With r2SCAN, harmonic, at constant volume, we obtain for BeCaGe (P-6m2, #187) a harmonic heat capacity CV at 298 K (r2SCAN) of 64.8 J/(mol K).
With PBEsol+DMFT, we obtain for ordered Ta2.5Nb0.5C2 (P4/m, #83) (P = 6 GPa) a γ of 5.320 mJ/(mol K²).